First-principles data

Al₂B (space group R3̄m, No. 166) | BLYP | conventional cell volume (hexagonal axes, Z = 6) 241.0 Å³ | volume per atom 13.39 Å³
Al₃ZrHf (space group C2, No. 5) | PET-OMat-S (machine-learned potential) | conventional cell volume 740.5 Å³ | number of formula units Z 8
GaAl₅AgSr (space group P4mm, No. 99) | r2SCAN+SOC | conventional cell volume (8 atoms) 161.6 Å³ | volume per atom 20.20 Å³
Ga₃Ir₅ (space group Cmmm, No. 65) | r²SCAN | conventional cell volume 226.6 Å³ | number of atoms in the cell 16 | volume per atom 14.16 Å³
NaP₃ (space group I4/mcm, No. 140) | r²SCAN | conventional cell volume 413.0 Å³ | number of atoms in the cell 16
BiMgTaO6 (space group P42nm) | r2SCAN+rVV10 | conventional cell volume (Z = 2) 215.6 Å³
InZn₂AuLa (space group I4̄m2, No. 119) | r²SCAN | conventional cell volume (Z = 2) 214.2 Å³
Ca2Ni12P7 (space group P-6) | r²SCAN | conventional cell volume (21 atoms) 256.4 Å³